Calculated properties

Q: What does GGA-PBEsol give for hexagonal yttrium oxysulfide (remark: without LO-TO splitting)?
A: The highest-frequency Γ mode without LO–TO splitting is 461 cm⁻¹.

Q: What does PET-OMat-S (machine-learned potential) give for TaTiC (space group R3m)?
A: The lowest optical phonon frequency at Γ (imaginary shown as negative) is 202.8 cm⁻¹.

Task: estimate the r2SCAN meta-GGA result for Al2Cu2Si3P7 (space group Imm2).
Answer: calculated energy gap 0.00 eV

Task: estimate the r2SCAN meta-GGA result for Sn2Sr (space group R-3m).
Answer: D_calc 5.20 g/cc, decomposition energy (negative if stable) -42 meV per atom, energy of cohesion 3.37 eV atom⁻¹ and N(E_F) 0.13 per eV per atom

Task: estimate the r2SCAN meta-GGA result for Ni3Cs2Se4 (space group Fmmm).
Answer: static dielectric constant ε_0 9.2

Task: estimate the phonons alone in PBEsol, at 300 K result for ThYS2 (space group R-3m).
Answer: electron λ_mfp(300 K) 9.7 nm

Task: estimate the GGA-PBEsol result for Ni3Pt3CoMn (space group Pmm2) (superlattice, 1/1 stacking).
Answer: formation enthalpy -0.14 eV atom⁻¹

Task: estimate the GGA-PBEsol result for MgGeN2 (magnesium germanium nitride) (space group R-3m).
Answer: lowest optical phonon frequency at Γ (imaginary shown as negative) 213.2 cm⁻¹, average ε_∞ 6.300, long-wavelength refractive index n_∞ averaged over polarisation directions 2.510 and birefringence (n_e − n_o) -0.199

Task: estimate the r2SCAN meta-GGA result for CeNiSi2 (space group Cmcm).
Answer: highest magnetic moment on any atom 0.72 μB, spontaneous magnetization 0.00 T, spin polarization ratio at the Fermi energy (absolute value) 0.0 % and energy of the lowest non-ferromagnetic order relative to the ferromagnetic state -20 meV per magnetic atom

Task: estimate the GGA-PBEsol result for cooperite (platinum(II) sulfide) (pressure: 6 GPa).
Answer: elastic modulus C33 375.8 GPa, elastic modulus C44 23.64 GPa, ν_VRH 0.420, polycrystalline longitudinal elastic wave velocity v_l 4.478 km s⁻¹, speed of sound (shear waves, polycrystal) 1.658 km s⁻¹ and Debye temperature derived from elastic moduli 215.6 K

Q: What does HSE06 hybrid DFT give for RuPo2 (space group Pa-3)?
A: The calculated energy gap is 0.56 eV.

Q: What does r2SCAN meta-GGA give for Ta3Ba2CsO10 (space group P4/mmm)?
A: The D_calc is 7.38 g/cc, the decomposition energy (negative if stable) is -7 meV per atom and the energy of cohesion is 6.74 eV atom⁻¹.